Simulation summary

Er3CuSnS7 [P63], point defect N(S), 2b position, fractional coordinates 1/3, 2/3, 0.82 by DD-RSH-CAM (remark: further charges may be stable; 4f levels left out) => ε(0/1-) − E_v 1.47 eV, E_c − ε(0/1-) 1.40 eV
Ba3MgTaNbO9 [P3m1], neutral Nb interstitial, 30-atom cell, from the pure elements by optPBE-vdW (remark: doubtful: it includes the strain energy of another functional's geometry) => formation energy E_f 7.33 eV